Computed values

Within r2SCAN shifted to the HSE06 gap, LiYAuGa (#216) is found to have a long-wavelength refractive index of 4.56, an electronic dielectric constant of 20.8, an optical constant n at 589 nm of 4.64, an energy at which direct absorption first reaches 1 per micrometre of 1.41 eV, a calculated energy difference ΔE (absorption onset minus band gap) of 0.99 eV and an energy at which direct absorption first reaches 10 per micrometre of 1.44 eV.
C12H18S6 (R-3) was studied in r2SCAN+rVV10 shifted to the HSE06 gap, where its long-wavelength refractive index equals 1.91, its electronic dielectric constant equals 3.63, its optical constant n at 589 nm equals 1.96, its long-wavelength birefringence equals 0.085, its birefringence at 589 nm equals 0.109 and its Abbe number equals 22.